DFT results

PET-OMAD-S (machine-learned potential) run on Rb2CdSnCl6 in R-3, No. 148 finished: unit cell volume (hexagonal axes, Z = 3) = 888.0 Å³
DFT (r2SCAN) run on Ni25Si9 in P-3, No. 147 finished: cell volume V (Z = 1) = 361.8 Å³